## RhLiNa$_2$H$_6$ [No. 164]
r2SCAN results
magnitude of e²qQ/h at the Li site: 0.301 MHz
frequency of the uppermost Li NQR line: 0.151 MHz
main component V$_{zz}$ of the EFG tensor at Rh: 2.06 ×10²¹ V/m²
EFG asymmetry parameter η at the Rh site: 0.00
main component V$_{zz}$ of the EFG tensor at H: 0.98 ×10²¹ V/m²
EFG asymmetry parameter η at the H site: 0.21

## Ru$_3$HfSc$_2$Ge$_3$ [No. 38]
r2SCAN results
magnitude of e²qQ/h at the Hf site: 539 MHz
frequency of the uppermost Hf NQR line: 114 MHz

## Ag4EuSb2 [R-3m]
r2SCAN results
magnitude of e²qQ/h at the Sb site: 57.7 MHz
frequency of the uppermost Sb NQR line: 17.3 MHz

## C10H32CoN6O16S2 [P-1]
r2SCAN+U+rVV10 results
magnitude of e²qQ/h at the S site: 0.776 MHz
frequency of the uppermost S NQR line: 0.400 MHz